Simulation summary

| compound | symmetry | theory | remark | result |
|---|---|---|---|---|
| Pd6SrSb4 | P-6m2, hexagonal | r²SCAN | - | 11 component of the elastic stiffness tensor in Voigt notation 150 GPa; 12 component of the elastic stiffness tensor in Voigt notation 105 GPa; 13 component of the elastic stiffness tensor in Voigt notation 85.9 GPa; 33 component of the elastic stiffness tensor in Voigt notation 158 GPa; 44 component of the elastic stiffness tensor in Voigt notation 31.0 GPa |
| PdSrO3 | P6_3mc, hexagonal | r²SCAN | - | 11 component of the elastic stiffness tensor in Voigt notation 121 GPa; 12 component of the elastic stiffness tensor in Voigt notation 37.0 GPa; 13 component of the elastic stiffness tensor in Voigt notation 28.5 GPa; 33 component of the elastic stiffness tensor in Voigt notation 234 GPa; 44 component of the elastic stiffness tensor in Voigt notation 2.1 GPa |
| PtBiTeO6 | P-31c, trigonal | r²SCAN | - | 11 component of the elastic stiffness tensor in Voigt notation 246 GPa; 12 component of the elastic stiffness tensor in Voigt notation 137 GPa; 13 component of the elastic stiffness tensor in Voigt notation 105 GPa; 33 component of the elastic stiffness tensor in Voigt notation 140 GPa; 44 component of the elastic stiffness tensor in Voigt notation 59.1 GPa; 15 component of the elastic stiffness tensor in Voigt notation 14.4 GPa |
| InCoMg4 | Immm, orthorhombic | r²SCAN | - | 11 component of the elastic stiffness tensor in Voigt notation 109 GPa; 12 component of the elastic stiffness tensor in Voigt notation 26.4 GPa; 13 component of the elastic stiffness tensor in Voigt notation 16.4 GPa; 22 component of the elastic stiffness tensor in Voigt notation 77.1 GPa; 23 component of the elastic stiffness tensor in Voigt notation 28.6 GPa; 33 component of the elastic stiffness tensor in Voigt notation 107 GPa |
| ordered BaGe1.5Si0.5 | Fmmm, orthorhombic | r²SCAN | elastically unstable | 11 component of the elastic stiffness tensor in Voigt notation 43.2 GPa; 12 component of the elastic stiffness tensor in Voigt notation 27.8 GPa; 13 component of the elastic stiffness tensor in Voigt notation 38.2 GPa; 22 component of the elastic stiffness tensor in Voigt notation 72.3 GPa; 23 component of the elastic stiffness tensor in Voigt notation 27.7 GPa; 33 component of the elastic stiffness tensor in Voigt notation 52.6 GPa |
| Sr5Ga4 | C2/m | r²SCAN | - | 44 component of the elastic stiffness tensor in Voigt notation 23.9 GPa; 55 component of the elastic stiffness tensor in Voigt notation 18.5 GPa; 66 component of the elastic stiffness tensor in Voigt notation 22.9 GPa; 15 component of the elastic stiffness tensor in Voigt notation -4.0 GPa; 25 component of the elastic stiffness tensor in Voigt notation 5.2 GPa; 35 component of the elastic stiffness tensor in Voigt notation -14.0 GPa |
| ordered Hf0.5Zr0.5Zn2 | F-43m, cubic | r²SCAN | - | 11 component of the elastic stiffness tensor in Voigt notation 213 GPa; 12 component of the elastic stiffness tensor in Voigt notation 70.2 GPa; 44 component of the elastic stiffness tensor in Voigt notation 76.9 GPa |
| TiBr3 | P-1, triclinic | r2SCAN+U+rVV10 | - | 44 component of the elastic stiffness tensor in Voigt notation 6.5 GPa; 55 component of the elastic stiffness tensor in Voigt notation 5.8 GPa; 66 component of the elastic stiffness tensor in Voigt notation 17.4 GPa; 14 component of the elastic stiffness tensor in Voigt notation 0.0 GPa; 15 component of the elastic stiffness tensor in Voigt notation -1.5 GPa; 16 component of the elastic stiffness tensor in Voigt notation 0.0 GPa |
| antiperovskite Mn3IrN | Pm-3m | r²SCAN | - | 11 component of the elastic stiffness tensor in Voigt notation 323 GPa; 12 component of the elastic stiffness tensor in Voigt notation 99.6 GPa; 44 component of the elastic stiffness tensor in Voigt notation 101 GPa |
| Ti2Ir9Zn | P4/mmm | r²SCAN | - | 11 component of the elastic stiffness tensor in Voigt notation 423 GPa; 12 component of the elastic stiffness tensor in Voigt notation 247 GPa; 13 component of the elastic stiffness tensor in Voigt notation 253 GPa; 33 component of the elastic stiffness tensor in Voigt notation 415 GPa; 44 component of the elastic stiffness tensor in Voigt notation 196 GPa; 66 component of the elastic stiffness tensor in Voigt notation 208 GPa |
| Fe5W | P4/mmm, tetragonal | r²SCAN | - | 11 component of the elastic stiffness tensor in Voigt notation 243 GPa; 12 component of the elastic stiffness tensor in Voigt notation 170 GPa; 13 component of the elastic stiffness tensor in Voigt notation 164 GPa; 33 component of the elastic stiffness tensor in Voigt notation 258 GPa; 44 component of the elastic stiffness tensor in Voigt notation 101 GPa; 66 component of the elastic stiffness tensor in Voigt notation 96.4 GPa |
| artroeite (PbAlO2H2F3) | - | r2SCAN+rVV10 | - | 44 component of the elastic stiffness tensor in Voigt notation 25.3 GPa; 55 component of the elastic stiffness tensor in Voigt notation 17.5 GPa; 66 component of the elastic stiffness tensor in Voigt notation 19.7 GPa; 14 component of the elastic stiffness tensor in Voigt notation 0.5 GPa; 15 component of the elastic stiffness tensor in Voigt notation -4.0 GPa; 16 component of the elastic stiffness tensor in Voigt notation -15.3 GPa |
| Sc6CSe3S2 | C2/m, monoclinic | r²SCAN | - | 11 component of the elastic stiffness tensor in Voigt notation 183 GPa; 12 component of the elastic stiffness tensor in Voigt notation 47.9 GPa; 13 component of the elastic stiffness tensor in Voigt notation 61.7 GPa; 22 component of the elastic stiffness tensor in Voigt notation 181 GPa; 23 component of the elastic stiffness tensor in Voigt notation 60.0 GPa; 33 component of the elastic stiffness tensor in Voigt notation 180 GPa |
| AlScMgO4 | Imma, orthorhombic | r²SCAN | - | 11 component of the elastic stiffness tensor in Voigt notation 330 GPa; 12 component of the elastic stiffness tensor in Voigt notation 96.0 GPa; 13 component of the elastic stiffness tensor in Voigt notation 128 GPa; 22 component of the elastic stiffness tensor in Voigt notation 349 GPa; 23 component of the elastic stiffness tensor in Voigt notation 129 GPa; 33 component of the elastic stiffness tensor in Voigt notation 301 GPa |
| K5BrCl4 | C2/m | r2SCAN+rVV10 | - | 44 component of the elastic stiffness tensor in Voigt notation 9.0 GPa; 55 component of the elastic stiffness tensor in Voigt notation 13.4 GPa; 66 component of the elastic stiffness tensor in Voigt notation 19.6 GPa; 15 component of the elastic stiffness tensor in Voigt notation -3.0 GPa; 25 component of the elastic stiffness tensor in Voigt notation -6.4 GPa; 35 component of the elastic stiffness tensor in Voigt notation 9.3 GPa |
| Co9GdSi2 | I4_1/amd, tetragonal | r²SCAN | - | 11 component of the elastic stiffness tensor in Voigt notation 304 GPa; 12 component of the elastic stiffness tensor in Voigt notation 127 GPa; 13 component of the elastic stiffness tensor in Voigt notation 109 GPa; 33 component of the elastic stiffness tensor in Voigt notation 186 GPa; 44 component of the elastic stiffness tensor in Voigt notation 51.6 GPa; 66 component of the elastic stiffness tensor in Voigt notation 70.2 GPa |